Calculated properties

compound, symmetry, system, method, result
trigonal KIrS₂, #164, -, r²SCAN, lowest optical phonon at the zone centre (negative if imaginary) 102.5 cm⁻¹; mean electronic relative permittivity 7.673; long-wavelength refractive index (mean over directions) 2.770
orthorhombic barium zincate (BaZnO₂), #63, -, r²SCAN, lowest optical phonon at the zone centre (negative if imaginary) 82.98 cm⁻¹; mean electronic relative permittivity 4.126; long-wavelength refractive index (mean over directions) 2.031
cubic dicobalt silicide (Co₂Si), #225, biaxially strained by +2% in the (001) plane, PET-OMat-S (machine-learned potential), lowest optical phonon at the zone centre (negative if imaginary) 217.7 cm⁻¹
orthorhombic ScMoN₃, #40, biaxially strained by +3% in the (100) plane, HSE06, lowest optical phonon at the zone centre (negative if imaginary) 60.34 cm⁻¹